Task: estimate the r2SCAN+U+rVV10 result for NiTc2O8 (C2/m).
Answer: unit cell volume (Z = 2) 324.9 Å³

Q: What does DFT (r2SCAN) give for Hf3GeC (Cmcm, #63)?
A: The cell volume is 333.8 Å³ and the number of formula units Z is 4.

Q: What does MACE-MPA-0 (machine-learned potential) give for Al3Ga5N8 (P3m1, #156)?
A: The unit-cell volume is 181.2 Å³ and the number of formula units Z is 1.

Q: What does DFT (r2SCAN) give for Ba2NdNbO6 (C2/m)?
A: The conventional cell volume is 317.6 Å³ and the number of atoms in the cell is 20.

Task: estimate the r2SCAN+rVV10 result for Bi3Ca10Sb3 (P-62m, #189).
Answer: unit cell volume (Z = 1) 500.0 Å³

Q: What does r2SCAN+rVV10 give for Cu2O6Se (C2/c, #15)?
A: The volume of the conventional unit cell (Z = 4) is 427.3 Å³.

Task: estimate the DFT (r2SCAN) result for V3HfO6 (R3, #146).
Answer: cell volume V (hexagonal axes) 323.4 Å³ and number of atoms in the cell 30

Q: What does DFT (r2SCAN) give for ZnSnP2O7 (P-1)?
A: The volume of the unit cell (Z = 2) is 314.8 Å³ and the volume per atom is 14.31 Å³.

Q: What does DFT (PBEsol) give for ordered HfGe0.5Si0.5O4 (I-4m2, #119)?
A: The volume of the unit cell (24 atoms) is 268.5 Å³.

Task: estimate the DFT (r2SCAN) result for Er3Ni7B2 (P63/mmc).
Answer: conventional cell volume (Z = 2) 306.0 Å³

Q: What does DFT (r2SCAN) give for SnIr2Hf2 (P4/mbm, #127)?
A: The unit cell volume (Z = 2) is 186.9 Å³ and the volume per atom is 18.69 Å³.

Q: What does DFT (r2SCAN) give for aluminum niobate (P21/c, #14)?
A: The cell volume V is 124.3 Å³ and the number of atoms in the cell is 12.

Q: What does hybrid DFT (HSE06) give for CuAsSe2 (Pna21, #33)?
A: The cell volume V is 389.2 Å³ and the number of formula units Z is 4.

Q: What does r2SCAN+U+rVV10 give for VO7N2 (P4/ncc, #130)?
A: The volume of the conventional unit cell (Z = 4) is 515.6 Å³ and the volume per atom is 12.89 Å³.

Task: estimate the HISS result for HgTi2 (I4/mmm, #139).
Answer: cell volume V (Z = 2) 107.2 Å³

Q: What does PET-OMat-S (machine-learned potential) give for SrFeSn2Ge (I4mm)?
A: The conventional cell volume (Z = 2) is 236.0 Å³.

Task: estimate the DFT (r2SCAN) result for LuBN2 (P21, #4).
Answer: unit-cell volume (Z = 2) 89.52 Å³ and volume per atom 11.19 Å³

Task: estimate the PET-OMat-S+D3(BJ) (machine-learned potential) result for C18H22Al2O4Se2 (P-1, #2).
Answer: cell volume 509.7 Å³, number of formula units Z 1 and volume per atom 10.62 Å³

Task: estimate the DFT (r2SCAN) result for Ti6Ge2Ta (P-62m, #189).
Answer: unit-cell volume 153.1 Å³, number of formula units Z 1 and volume per atom 17.01 Å³

Task: estimate the hybrid DFT (HSE06) result for Mg7CdS6Se2 (P3m1, #156).
Answer: unit cell volume 381.9 Å³ and number of formula units Z 1

Q: What does TPSS give for Cs2SrH4 (I4/mmm)?
A: The unit cell volume is 367.4 Å³ and the number of formula units Z is 2.

Task: estimate the DFT-LDA result for SrBa (Pm-3m, #221).
Answer: conventional cell volume 102.1 Å³ and number of formula units Z 1

Task: estimate the r2SCAN+D3(BJ) result for CdZnSSe (P3m1).
Answer: unit cell volume 93.91 Å³ and number of atoms in the cell 4

Task: estimate the hybrid DFT (HSE06) result for PtTeSe (P3m1, #156).
Answer: cell volume V 70.17 Å³ and number of formula units Z 1

Task: estimate the DFT (r2SCAN) result for rock-salt magnesium selenide (Fm-3m, #225).
Answer: unit cell volume (Z = 4) 163.1 Å³

Q: What does DFT (PBEsol) give for Al3NiCuIrY3 (P-62c, #190)?
A: The unit-cell volume (18 atoms) is 332.9 Å³.

Task: estimate the DFT-LDA result for AlGaHf (Imma, #74).
Answer: volume of the conventional unit cell (12 atoms) 192.4 Å³

Task: estimate the DFT (r2SCAN) result for SnLaLiP2 (I-4m2, #119).
Answer: unit cell volume 216.0 Å³ and number of atoms in the cell 10

Q: What does DFT (r2SCAN) give for IrPd3Sb4 (P-3m1)?
A: The unit-cell volume is 163.0 Å³ and the number of atoms in the cell is 8.

Q: What does DFT (r2SCAN) give for Cu3Te2 (P4mm, #99)?
A: The cell volume (Z = 1) is 98.05 Å³.

Task: estimate the DFT (r2SCAN) result for C49 HfSi2 (Cmcm).
Answer: unit cell volume (12 atoms) 194.2 Å³

Task: estimate the MACE-MPA-0 (machine-learned potential) result for ordered HfTe0.5Se0.5 (Pmc21, #26) (remark: doubtful: it relaxed to a cell whose proportions differ from the given one's by over 8%).
Answer: unit cell volume (8 atoms) 176.1 Å³